Computed values

[DFT (r2SCAN)] Mn2Pd3 [Cmmm]: ρ_calc = 9.63 g/cm³, decomposition energy (negative if stable) = 13 meV/atom, cohesion energy = 4.24 eV per atom, density of states at the Fermi level = 0.34 per eV per atom
[r2SCAN with HSE06 band edges] ZnAu2F8 [P21/c], H interstitial, growth conditions most conducive to defect formation: midgap formation energy = 0.96 eV